MgScRhO4 (space group Imma), electrons by r²SCAN + spin-orbit coupling => Seebeck coefficient S at T = 600 K and doping concentration 1e+18 cm⁻³ -595 μV K⁻¹, Seebeck coefficient S at T = 600 K and doping concentration 1e+19 cm⁻³ -400 μV K⁻¹, Seebeck coefficient S at T = 600 K and doping concentration 1e+20 cm⁻³ -231 μV K⁻¹, Seebeck coefficient S at T = 600 K and doping concentration 1e+21 cm⁻³ -117 μV K⁻¹
cubic Sr₂FeH₆ (space group Fm3̄m, cubic), electrons as charge carriers by HSE06 + spin-orbit coupling => Seebeck coefficient S at T = 600 K and doping concentration 1e+18 cm⁻³ -744 μV K⁻¹, Seebeck coefficient S at T = 600 K and doping concentration 1e+19 cm⁻³ -546 μV K⁻¹, Seebeck coefficient S at T = 600 K and doping concentration 1e+20 cm⁻³ -349 μV K⁻¹, Seebeck coefficient S at T = 600 K and doping concentration 1e+21 cm⁻³ -165 μV K⁻¹